First-principles data

According to MACE-MPA-0 (machine-learned potential), trigonal Zr<sub>2</sub>TiPt<sub>9</sub> in P-3m1 has a volume of the conventional unit cell of 194.2 Å³ and a number of formula units Z of 1. According to r2SCAN+rVV10, monoclinic RbY<sub>3</sub>Hf<sub>2</sub>O<sub>9</sub> in P2<sub>1</sub> has a unit cell volume of 841.2 Å³ and a number of formula units Z of 4.